DFT results

formula & symmetry & system & functional & defect formation enthalpy with the Fermi energy at midgap [eV] \\
\hline
HgTe & P3221 & Hg on Te's site, in the growth that favours it most & r2SCAN+rVV10 with HSE06 band edges & 0.81 \\